{"formula": "Y4MgS7", "sg": "Cm", "xc": "DFT-r2SCAN", "mass per unit volume [g cm⁻³]": 3.79, "ΔE vs. competing phases [meV/atom]": 25}
{"formula": "Na2CaHg3Tl3", "sg": "P63/mcm", "xc": "DFT-r2SCAN", "mass per unit volume [g cm⁻³]": 9.10, "ΔE vs. competing phases [meV/atom]": 12, "cohesive energy [eV/atom]": 1.59, "DOS at E_F [per eV per atom]": 0.34}
{"formula": "rock-salt scandium nitride", "sg": "Fm-3m", "case": "biaxial ε_∥ = -1.2%, (001) plane", "expt.": "unstrained ScN (NaCl type, Fm-3m): density = 4.34 g/cm³ (298 K)", "xc": "DFT-r2SCAN", "mass per unit volume [g cm⁻³]": 4.380, "mean NN distance [Å]": 2.222, "shortest bond length from N to its first coordination sphere [Å]": 2.222, "longest N bond length in the first coordination shell [Å]": 2.264, "strain perpendicular to the (001) plane [%]": 0.657}
{"formula": "RbCr2SbTe2", "sg": "P63/mmc", "xc": "r²SCAN+rVV10", "mass per unit volume [g cm⁻³]": 5.71, "cohesive energy [eV/atom]": 3.25, "DOS at E_F [per eV per atom]": 0.156}
{"formula": "YMnAs", "sg": "P4/nmm", "xc": "DFT-r2SCAN", "mass per unit volume [g cm⁻³]": 6.20, "cohesive energy [eV/atom]": 4.35, "DOS at E_F [per eV per atom]": 0.536}
{"formula": "MgIn2Se4 (magnesium indium selenide)", "sg": "P21/m", "xc": "r²SCAN+rVV10", "mass per unit volume [g cm⁻³]": 4.93, "ΔE vs. competing phases [meV/atom]": 26, "cohesive energy [eV/atom]": 3.45}
{"formula": "Ba2SiSe4", "sg": "P21/m", "expt.": "density = 4.9 g/cm³ (monoclinic, calculated from X-ray cell)", "xc": "DFT-PBE", "mass per unit volume [g cm⁻³]": 4.67, "ΔE vs. competing phases [meV/atom]": -92, "cohesive energy [eV/atom]": 4.17}
{"formula": "Ba7PbCl16", "sg": "Pm", "xc": "r²SCAN+rVV10", "mass per unit volume [g cm⁻³]": 4.21, "ΔE vs. competing phases [meV/atom]": 2, "cohesive energy [eV/atom]": 4.48}
{"formula": "Tl2HgSnTe4", "sg": "C222", "xc": "r²SCAN+rVV10", "mass per unit volume [g cm⁻³]": 7.44, "cohesive energy [eV/atom]": 2.60}
{"formula": "YCu4Fe3O12", "sg": "Im-3", "xc": "DFT-r2SCAN", "mass per unit volume [g cm⁻³]": 6.01, "ΔE vs. competing phases [meV/atom]": 124, "cohesive energy [eV/atom]": 4.72, "DOS at E_F [per eV per atom]": 0.22}
{"formula": "GaSi4P", "sg": "P3m1", "xc": "r²SCAN+rVV10", "mass per unit volume [g cm⁻³]": 2.93, "ΔE vs. competing phases [meV/atom]": 22, "cohesive energy [eV/atom]": 4.46}
{"formula": "RbNpO4", "sg": "Amm2", "xc": "DFT-PBE", "mass per unit volume [g cm⁻³]": 5.47, "ΔE vs. competing phases [meV/atom]": -53, "cohesive energy [eV/atom]": 5.52}
{"formula": "URh3B2", "sg": "P6/mmm", "xc": "DFT-PBE", "mass per unit volume [g cm⁻³]": 11.90, "ΔE vs. competing phases [meV/atom]": 17, "cohesive energy [eV/atom]": 6.52, "DOS at E_F [per eV per atom]": 1.08}
{"formula": "SiO2 (silica)", "sg": "R32", "expt.": "SiO2 (amorphous, fused quartz): density = 2200 kg/m³ (298 K); SiO2 (α-quartz, P3221): cohesive energy = 1859 kJ/mol (298 K, enthalpy of atomisation from thermochemical data)", "xc": "DFT-r2SCAN", "mass per unit volume [g cm⁻³]": 1.74, "ΔE vs. competing phases [meV/atom]": 63, "cohesive energy [eV/atom]": 6.41}
{"formula": "LiCuNbBr7", "sg": "C2", "xc": "r²SCAN+rVV10", "mass per unit volume [g cm⁻³]": 4.44, "ΔE vs. competing phases [meV/atom]": 25, "cohesive energy [eV/atom]": 3.29}
{"formula": "Ta6TeSe2", "sg": "C2/m", "xc": "r²SCAN+rVV10", "mass per unit volume [g cm⁻³]": 12.60, "ΔE vs. competing phases [meV/atom]": 7, "cohesive energy [eV/atom]": 6.88, "DOS at E_F [per eV per atom]": 0.67}